First-principles data

When holes in CdBeTe<sub>2</sub> (Pmn2<sub>1</sub>, no. 31) is calculated with r2SCAN+SOC, the 600 K Seebeck coefficient when doped to 1e+18 carriers per cubic centimeter is 534 uV/K, the 600 K Seebeck coefficient when doped to 1e+19 carriers per cubic centimeter is 340 uV/K, the 600 K Seebeck coefficient when doped to 1e+20 carriers per cubic centimeter is 169 uV/K and the 600 K Seebeck coefficient when doped to 1e+21 carriers per cubic centimeter is 48 uV/K.